Calculated properties

| formula | space group | case | functional | remark | result |
|---|---|---|---|---|---|
| Be2Sn2P3As | C2 | - | HSE06 | - | calculated E_gap 1.50 eV |
| cubic OsSc2Li | Fm-3m | - | r²SCAN | - | transport spin polarisation Pt (negative for minority spin) 0.00 %; lowest plasma frequency ωp along any direction 4.36 eV; largest principal value of the plasma frequency tensor 4.36 eV; resistivity–MFP product 11.1 10⁻¹⁶ Ω m²; minimum ρλ over the transport axes 11.1 10⁻¹⁶ Ω m²; worst-axis ρλ product 11.1 10⁻¹⁶ Ω m² |
| monoclinic cadmium selenite | P2_1/c | - | r²SCAN | - | hole mass 18° off the c-axis 3.2 m₀; hole mass 18° off the bc-plane normal 5.0 m₀; effective mass of holes in the b direction 8.0 m₀ |
| monoclinic Bi3AgTe5 | C2/m | - | r2SCAN+rVV10 shifted to the HSE06 gap | - | calculated onset–gap separation (E_onset − E_gap) 0.29 eV; lowest photon energy with direct absorption coefficient α_dir ≥ 10 μm⁻¹ 1.34 eV; absorption coefficient at 589 nm from direct transitions 94 per μm; ideal solar conversion efficiency of a 0.5 micron thick PV cell without phonon-assisted absorption 16.2 % |
| Ru2YGeSi | - | (100)-oriented film, about 8 Å thick, with Fe for the outermost Ru | PBEsol | - | work function 4.24 eV |
| orthorhombic Sn4Pd4Ca3 | Immm | - | r²SCAN | - | partial DOS of Ca 3d states at EF per eV and Ca atom 0.33; partial DOS of Pd 4d states at EF per eV and Pd atom 0.27; partial DOS of Sn 5s states at EF per eV and Sn atom 0.035; partial DOS of Sn 5p states at EF per eV and Sn atom 0.62 |
| monoclinic CaSr5Se6 | C2/m | n-type conduction | r2SCAN + SOC | - | thermopower at 900 K for a doping level of 1e+18 cm⁻³ -632 μV/K; thermopower at 900 K for a doping level of 1e+19 cm⁻³ -435 μV/K; thermopower at 900 K for a doping level of 1e+20 cm⁻³ -241 μV/K; thermopower at 900 K for a doping level of 1e+21 cm⁻³ -82 μV/K |
| orthorhombic Al4La3 | Cmcm | - | r²SCAN | - | density of states at the Fermi level 0.61 per eV per atom |
| trigonal phosphorus | P-3m1 | - | r2SCAN + SOC | The undoped crystal's own electrons and holes change the coefficient by 10 μV/K or more up to 10¹⁹ per cm³ at 600 K and up to 10²⁰ at 900 K, and the second set's often at heavier doping and lower temperature too. Those values, of which some even have their sign reversed, hang on the gap, and on giving electrons and holes the same relaxation time. r2SCAN usually makes a gap too narrow. HSE06 gives these bands a gap of 0.81 eV | intrinsic Seebeck coefficient along the a axis at 300 K -689 μV/K; intrinsic Seebeck coefficient along the a axis at 600 K -426 μV/K; intrinsic Seebeck coefficient along the a axis at 900 K -346 μV/K; undoped thermopower at 300 K with ∇T along c 446 μV/K; undoped thermopower at 600 K with ∇T along c 271 μV/K; undoped thermopower at 900 K with ∇T along c 208 μV/K |
| DyBi2O4I | P4/mmm | Mg on Dy's site, in the growth that favours it most | r2SCAN with HSE06 band edges | - | E_form at the VBM (q = +1) 2.80 eV; E_form at the VBM (q = 0) 2.48 eV; E_form at the VBM (q = -1) 2.50 eV |
| Mg9ZnIn2 | P4/mmm | - | r²SCAN | - | volume 21.4 Å³ per atom |
| orthorhombic CoGeS3 | C222_1 | - | r²SCAN | - | B0 41 GPa |
| tetragonal AlInAuCuTe4 | I-4 | -0.8% biaxial strain in the (110) plane | HSE06 | - | length of lattice vector a 6.214 Å; cell parameter along the c axis 12.41 Å; calculated density 6.325 g/cc; average nearest-neighbor distance 2.637 Å; minimum first-shell distance around Au 2.726 Å; longest Au–X distance (X = first-shell neighbor) 2.735 Å |
| monoclinic Bi4Pt | C2/c | - | r2SCAN+rVV10 | - | ΔHf -0.08 eV per atom |
| trigonal SnB2O3F2 | P31m | F_{O} center | HSE06 | further charges may be stable | transition level (+1/−1) above Ev 4.51 eV; transition level (+1/−1) below Ec 1.29 eV |
| C12H12N2O3 | P-1 | - | r2SCAN+rVV10 | - | convex hull distance ΔE_hull 295 meV atom⁻¹; cohesive energy per atom 4.92 eV per atom; calculated density 1.50 g/cc |